DFT results

RbK2YF6 in P21/c by HSE → theoretical bandgap energy 8.5 eV
ScPtZn2 in Fm-3m by r²SCAN → theoretical bandgap energy 0.0 eV
Cl6InNa2V in P1, no. 1 by r2SCAN+U+rVV10 → theoretical bandgap energy 0.8 eV
BaRhOF4 in Pbcm by HSE → theoretical bandgap energy 0.8 eV